DFT results

gamma-MoC by PET-OMAD-S (machine-learned potential) => unit cell volume 20.32 Å³, number of formula units Z 1
scheelite-type ZrGeO₄ by r²SCANh => conventional cell volume 249.4 Å³, number of formula units Z 4
Ni₂AlSi (space group P4/mmm, no. 123) by DFT (r2SCAN) => unit cell volume (4 atoms) 45.12 Å³
face-centered cubic Ir by GFN1-xTB (tight binding) => volume of the conventional unit cell (4 atoms) 60.92 Å³
HfGeO₄ (space group I4₁/amd, no. 141) by DFT (r2SCAN) => volume of the unit cell 278.4 Å³, number of formula units Z 4
Ti₃NbO₈ (space group Cmc2₁, no. 36) by r²SCAN+U => cell volume V 570.2 Å³, number of atoms in the cell 48, volume per atom 11.88 Å³
CaVSi₂O₆ (space group C2/c, no. 15) by r²SCAN+U => cell volume V (Z = 4) 452.4 Å³
Lu2ScSn3O6 (space group C2/m) by DFT-PBEsol => volume of the unit cell (Z = 2) 379.2 Å³, volume per atom 15.80 Å³
Ag₃O₂ (space group R-3m, no. 166) by AM05 => unit cell volume (hexagonal axes) 238.0 Å³, number of formula units Z 3, volume per atom 15.86 Å³
LaAlSiH (space group P3m1, no. 156) by DFT (r2SCAN) => volume of the conventional unit cell (4 atoms) 71.28 Å³
CoReO4 (space group Cmmm) by r²SCAN+U+rVV10 => unit cell volume (24 atoms) 254.4 Å³
W₃MoS₈ (space group Pm, no. 6) by vdW-DF-cx => cell volume 213.6 Å³, number of atoms in the cell 12
RbBiO₃ (space group C2/m, no. 12) by r²SCAN+rVV10 => cell volume 387.4 Å³, number of atoms in the cell 20, volume per atom 19.37 Å³
NaBiF₄ (space group R-3m, no. 166) by DFT (LDA) => volume of the unit cell (hexagonal axes, Z = 3) 253.0 Å³
Zn₅SSe₂Te₂ (space group R3m, no. 160) by DFT-PBEsol => unit cell volume (hexagonal axes) 584.0 Å³, number of formula units Z 3
HfSi₂O₆ (space group C2, no. 5) by DFT-PBE => cell volume V (Z = 2) 275.5 Å³